Calculated properties

At the SevenNet-l3i5 (machine-learned potential) level, Nb3FeCu in Fmmm shows a conventional cell volume of 639.0 Å³ and a number of formula units Z of 8.
According to r²SCAN+U, the sodium copper cobalt fluoride NaCu2CoF6 in No. 1 has a volume of the conventional unit cell of 121.0 Å³ and a number of atoms in the cell of 10.
According to HSEsol, Cd4Br3Cl5 in P-3m1 has a cell volume V of 1361 Å³, a number of formula units Z of 4 and a volume per atom of 28.35 Å³.
At the r²SCAN+rVV10 level, Pb2SnF6 in P2/c shows a unit-cell volume (36 atoms) of 590.8 Å³.
According to rev-vdW-DF2, MnAsSe2S2 in No. 2 has a unit cell volume (Z = 2) of 244.4 Å³.
According to r²SCAN+D3(BJ)-ATM, intermetallic Y6Au4AlGa in No. 47 has a conventional cell volume of 274.1 Å³ and a number of atoms in the cell of 12.
At the Stillinger-Weber (force field) level, Zn3SeTe2 in No. 186 shows a conventional cell volume (Z = 2) of 317.8 Å³ and a volume per atom of 26.48 Å³.
According to MACE-MPA-0 (machine-learned potential), intermetallic FeCoNi2 in No. 123 has a conventional cell volume (4 atoms) of 44.86 Å³.